First-principles data

GGA-PBE predicts that Al₃SbAs₂ (P3m1, #156) has a unit cell volume (6 atoms) of 154.2 Å³ and a volume per atom of 25.69 Å³.
PET-OMAD-S (machine-learned potential) predicts that TiPdAl (P6₃/mmc, #194) has a volume of the unit cell (6 atoms) of 89.66 Å³ and a volume per atom of 14.94 Å³.
r²SCAN gives Tc₂FeBe₃ (P6₃/mmc, #194) a unit cell volume of 123.5 Å³ and a number of atoms in the cell of 12.
GGA-PBEsol predicts that K₄SnO₄ (P4̄3m, #215) has a cell volume of 170.9 Å³ and a number of formula units Z of 1.
GGA-PBEsol predicts that KYF4 (P4/mmm) has a unit cell volume (Z = 1) of 89.79 Å³.
PET-MAD-S 1.6 (machine-learned potential) gives Rb₃AuI₂ (Immm, #71) a cell volume (Z = 2) of 571.5 Å³.
HSEsol gives brannerite-type MgV₂O₆ (C2/m, #12) (remark: it relaxed far from the starting structure) a unit cell volume (Z = 2) of 229.7 Å³ and a volume per atom of 12.76 Å³.
GGA-PBEsol gives B20 NiSi (P213) a volume of the conventional unit cell of 89.24 Å³ and a number of atoms in the cell of 8.
PBE+U gives Cs₂Mn₃CoF₁₂ (R3̄m, #166) a unit cell volume (hexagonal axes, Z = 3) of 919.1 Å³.
r²SCAN gives NaBa₃Co₄N₄ (Pma2, #28) a cell volume V (24 atoms) of 470.9 Å³ and a volume per atom of 19.62 Å³.
r²SCAN gives GaAsO4 (I-42m) a cell volume V (Z = 2) of 150.2 Å³.
GGA-PBEsol predicts that Ti₃GaB (Pm3̄m, #221) has a unit cell volume (Z = 1) of 74.37 Å³.